| crystal | symmetry | case | lab value | theory | remark | result |
|---|---|---|---|---|---|---|
| trigonal Hf3Si5C8 | P3m1 | lattice parameters set to Ti3Si5C8 values | - | HISS | - | theoretical minimum direct energy gap 1.581 eV |
| rhombohedral Al7N2P5 | R3m | - | - | OFR2 | doubtful: it includes the strain energy of another functional's geometry | E_f -0.66 eV atom⁻¹ |
| Ruddlesden-Popper Ba2SnO4 | I4/mmm | (100) surface, ending in Ba2SnO4 over Ba2SnO4, from the bulk band edges | - | HSE06 | - | VBM depth below vacuum 5.28 eV |
| tetragonal YSbTe | I4/mmm | - | - | r2SCAN+rVV10 | - | Fermi-level density of states 0.13 per eV per atom |
| PbAcO2F | P21/m | - | - | HSE06 | - | theoretical smallest direct gap 3.73 eV; theoretical SOC-corrected band gap 3.53 eV; theoretical lowest direct energy gap with spin–orbit effects 3.64 eV |
| film of α-Cr2O3(01-12) on monoclinic AlGa3N4(010) [wurtzite (11-20)] | - | - | - | r2SCAN+rVV10 | - | ideal work of separation (W_sep) 3.11 J/m^2; minimum distance across the interface d_min 1.87 Å; potential step due to the interface dipole -0.15 eV |
| F-43m AlSb(110) on P-4m2 CdZnTe2(100) [zincblende (110)], fit 3 | - | - | - | HSE06 | this method missed its lab check | valence band offset E_v(AlSb) − E_v(CdZnTe2) 0.33 eV; conduction band offset E_c(AlSb) − E_c(CdZnTe2) 0.35 eV |
| monoclinic Ba8Pt4Ag | Cm | - | - | r2SCAN | - | mean atomic volume 44.4 Å3/atom |
| LaCu4In | F-43m | - | - | r2SCAN | - | lowest zone-center optical phonon frequency (negative if imaginary) 101.1 1/cm |
| Cu13As2 | P-1 | - | - | r2SCAN | - | average Bader volume of Cu 11.6 Å3; average Bader volume of As 16.6 Å3 |
| monoclinic Y2Pt6Si | C2/m | - | - | r2SCAN | - | unscreened intraband plasma energy 3.75 eV; minimum principal-axis bare plasma energy ħω_p,min 3.52 eV; energy of the lowest plasmon mode 12.89 eV; plasmonic quality factor −ε_1/ε_2 at 633 nm 0.08; solar absorptance of an opaque sample 42 %; daylight transmission at 10 nm thickness 21 % |
| rhombohedral Ir3Se4 | R-3m | - | - | TM | - | electronic density of states near the Fermi level (within about 0.2 eV) 0.769 states/eV per atom |
| monoclinic MgV2O2F6 | C2 | - | - | r2SCAN+U | - | E above hull 88 meV/atom; density 3.24 g/cc |
| Ba3SnAs4 | Pnma | - | - | r2SCAN+rVV10 | - | EFG V_zz (Sn) 6.85 ×10²¹ V/m²; asymmetry parameter of the electric field gradient at Sn 0.80 |
| Mo2PtCo | Pmm2 | - | - | EAM (force field) | - | lowest zone-center optical phonon frequency (negative if imaginary) 57.49 1/cm |
| chalcopyrite AgAlS2 | I-42d | +2.4% biaxial strain in the (001) plane, other dimensions held | - | PET-OMAD-S (machine-learned potential) | - | lowest zone-center optical phonon frequency (negative if imaginary) 41.22 1/cm |
| rhombohedral MgRh4Sn2 | R-3m | - | - | r2SCAN | - | ρλ figure of merit along the worst transport axis 14.1 ×10⁻¹⁶ Ω m² |
| Sr3Ga2O6 | I4/mmm | - | - | r2SCAN + spin-orbit coupling | - | S_undoped(900 K) with DOS scattering -961 uV/K |
| M-Nb2O5 | I4/mmm | -1% uniaxial strain along [110] | unstrained Nb2O5 (amorphous): band gap 3.4 eV | r2SCAN | - | theoretical E_g 1.85 eV |
| Rb2Ag2GeS4 | C2/c | - | Rb2Ag2GeS4 (monoclinic): density 4.159 g/cm³ (calculated from X-ray cell) | r2SCAN+rVV10 | - | modulus of rigidity 11.4 GPa; E 29.5 GPa; ν 0.30; density 4.22 g/cc; hydrostatic bulk modulus 24.0 GPa; universal elastic anisotropy index 0.09 |
| hafnon (HfSiO4) | - | (Al_Si–Y_Hf) defect complex | - | PBE0 | - | pairing energy (isolated defects minus complex) for Al_Si^× + Y_Hf′ -> (Al_Si–Y_Hf)′ 0.13 eV; pairing energy (isolated defects minus complex) for Al_Si′ + Y_Hf′ -> (Al_Si–Y_Hf)′′ -0.46 eV |
| TaNbGaB | P-3m1 | - | - | r2SCAN | - | magnitude of the Nb quadrupole coupling constant 29.7 MHz; position of the highest-frequency peak in the niobium NQR spectrum 4.95 MHz; EFG V_zz (Ga) -13.6 ×10²¹ V/m²; asymmetry parameter of the electric field gradient at Ga 0.00; magnitude of the Ga quadrupole coupling constant 56.1 MHz; position of the highest-frequency peak in the gallium NQR spectrum 28.0 MHz |
| rhombohedral MoO2 | R3m | evaluated at temperature T = 300 K | - | r2SCAN+U+rVV10 | - | cubic-to-harmonic force ratio in percent at classical thermal displacements 10; four-phonon share of heat-carrying phonon scattering in per cent 1; tunnelling contribution as a percentage of thermal conductivity 0.00 |
| triclinic Fe3Al2Si3 | P-1 | - | - | r2SCAN | - | Fe 3d electron count per atom (filled states) 7.2; Fe 3d-band center vs. VBM (occupied states) -2.07 eV; Al 3p electron count per atom (filled states) 2.1; Al 3p-band center vs. VBM (occupied states) -4.89 eV; Si 3p electron count per atom (filled states) 2.8; Si 3p-band center vs. VBM (occupied states) -4.75 eV |
| cubic ErBi | Fm-3m | - | - | r2SCAN + spin-orbit coupling | The undoped crystal's own electrons and holes change the coefficient by 10 μV/K or more up to 10²¹ per cm³ at 300 K, up to 10²¹ at 600 K and up to 10²¹ at 900 K, and the second set's often at heavier doping and lower temperature too. Those values, of which some even have their sign reversed, hang on the overlap, and on giving electrons and holes the same relaxation time. r2SCAN can close a real gap. In the DFT code and without spin-orbit coupling, HSE06 gives these bands no gap | ratio of electrical conductivity to relaxation time at 300 K without doping 140 ×10¹⁸ per Ω m s; ratio of electrical conductivity to relaxation time at 600 K without doping 140 ×10¹⁸ per Ω m s; ratio of electrical conductivity to relaxation time at 900 K without doping 140 ×10¹⁸ per Ω m s |
| triclinic FeReF7 | P-1 | - | - | r2SCAN+U+rVV10 | - | E_f -2.40 eV atom⁻¹ |
| monoclinic La2MnScS6 | P21/c | - | - | r2SCAN | - | E_f -2.04 eV atom⁻¹ |
| HfCdGa2 | P4/mmm | on the lattice of HfZnGa2 | - | r2SCAN | - | elastic modulus C13 110.4 GPa; elastic modulus C33 270.5 GPa; elastic modulus C44 73.65 GPa; polycrystalline Poisson's ratio ν (Hill average) 0.296; isotropic aggregate V_P 4.963 km/s; transverse wave speed c_T in a polycrystalline solid 2.670 km/s |
| T′-La2PdO4 | I4/mmm | on the lattice of La2CuO4 | - | PBEsol | - | lowest zone-center optical phonon frequency (negative if imaginary) -124.9 1/cm |
| triclinic BaDyFe4O7 | P1 | - | - | r2SCAN+U | - | mean atomic volume 13.9 Å3/atom |
| I41/amd HfSiO4(100) on F-43m NbRuSb(110) | - | - | - | r2SCAN+rVV10 | - | ideal work of separation (W_sep) 1.77 J/m^2; minimum distance across the interface d_min 2.04 Å; potential step due to the interface dipole 0.0478 eV |
| orthorhombic K2H(BH4) | Imm2 | - | - | r2SCAN | - | density of states effective mass for electrons 1.5 m₀; conduction band effective density of states N_c at 300 K 4.5e+19 cm⁻³; E_CB2 − E_CB1 0.51 eV; hole effective mass 3.6 m₀; hole density-of-states effective mass 6.8 m₀; valence band effective density of states N_v at 300 K 4.5e+20 cm⁻³ |